DFT results

Sc5Mo (Cm)
functional: DFT (r2SCAN)
plasma frequency: 0.88 eV
rms Fermi velocity: 1.05 ×10⁵ m/s
resistivity times mean free path: 72.4 ×10⁻¹⁶ Ω m²
lowest plasma frequency: 0.62 eV
highest plasma frequency: 1.06 eV
resistivity times mean free path along best axis: 53.0 ×10⁻¹⁶ Ω m²

ordered Cs0.5K0.5MgSb0.25As0.75 (I4mm, tetragonal)
functional: PBEsol+D3(BJ)
volume: 28.2 Å³ per atom

beta-Sn (I41/amd)
functional: DFT (r2SCAN)
resistivity times mean free path along worst axis: 9.63 ×10⁻¹⁶ Ω m²

ordered HgS0.25Se0.75 (Pm, monoclinic)
functional: HISS
theoretical band gap: 0.34 eV